HSE06 gives Zn substituting for Al (next to 3 As and 1 P) in Al2BPAs2 [P3m1] (1 in 8) (remark: doubtful: it includes the strain energy of another functional's geometry) a substitution energy of 1.2 eV.

r²SCAN gives a dilute Si solute in orthorhombic RuB2 [Pmmn] (remark: it replaces B; with a chemical potential of -0.09 eV for the replaced atom) a solution enthalpy referenced to the pure solute element of 1.55 eV.

HSE06+D3 predicts that rhombohedral Ca3SnTe2Br4 [R3m] has an E_f of -1.8 eV/atom.

r²SCAN gives rock salt TaC [Fm-3m] (-3.6% (111) biaxial strain, out-of-plane dimension fixed) an average nearest-neighbour interatomic distance of 2.178 angstrom, a d_min(Ta–first shell) of 2.178 angstrom and a d_max from Ta to its first coordination shell of 2.178 angstrom.